First-principles data

Co3SnTi2 (space group P-3m1) was studied in r2SCAN + SOC, where its μ₀M_spin equals 0.42 T.
Within r²SCAN, scheelite yttrium phosphate is found to have a shear modulus G of 76 GPa and a Young's modulus E of 198 GPa.
MgRh3Ti2 (space group P4/mmm) was studied in r²SCAN, where its position of the reflectivity dip equals 520 nm and its reflectance at the dip equals 45 %.
Within PBEsol + SOC, VWMo (space group I4mm) is found to have a Drude plasma frequency of 6.8 eV, a root-mean-square Fermi velocity of 0.79 ×10⁶ m/s, a logarithmic average phonon frequency ω_log of 23 meV, a root-mean-square phonon energy ħω_2 weighted by electron–phonon coupling of 27 meV, an electron-phonon coupling constant λ times mean square phonon energy of 130 meV² and an energy below which phonons contribute 50% of the EPC constant λ of 27 meV.
HfMn4Ti (space group P-3m1) was studied in GGA-PBEsol, where its crystallographic density Dx equals 9.615 g/cc, its avg. NN distance rNN equals 2.476 Å, its unit-cell edge length a equals 4.756 Å, its c equals 7.865 Å and its mean distance between the hafnium site and the 16 closest atoms equals 2.853 Å.
Zr3Au4Ga2 (space group C2/m) was studied in r²SCAN, where its DOS(EF) (with SOC) equals 0.41 per eV per atom.
Bi3IrO7 (space group P-1) was studied in r²SCAN, where its average volume per atom equals 14.5 Å^3/atom.
Within r2SCAN+rVV10, non-crystalline Ge0.29As0.12Te0.59 (remark: a learned potential made the glass; its conductivities tend to be high) is found to have a k_min(300 K) in the Cahill-Pohl model of 0.26 W/m·K, a Cahill–Pohl κ_min(T → ∞) of 0.27 W/m·K, a vL of 2.34 km/s and a shear sound velocity of 1.28 km/s.